Calculated properties

rhombohedral Ba2YBiO6 (R-3), evaluated at temperature T = 300 K
functional: r2SCAN
median speed (heat carriers): 1.7 km/s

tetragonal CaLa3Zn4 (P4/mmm)
functional: r2SCAN
width of hyperbolic range: 0.00 eV
mean interband ε2 from 800 to 2500 nm: 37

tetragonal La3Mg4 (I4/mmm)
functional: r2SCAN
colour CIELAB (L*): 87
colour CIELAB (a*): -2
colour CIELAB (b*): 3
colour CIELAB (C*): 4

monoclinic K2YCrSe4 (P2/m)
functional: r²SCAN+rVV10
field gradient Vzz (Y): 2.66 ×10²¹ V/m²
field gradient's asymmetry (Y): 0.87
field gradient Vzz (Cr): 0.67 ×10²¹ V/m²
field gradient's asymmetry (Cr): 0.75
quadrupole coupling size (Cr): 2.43 MHz
highest NQR line (Cr): 1.33 MHz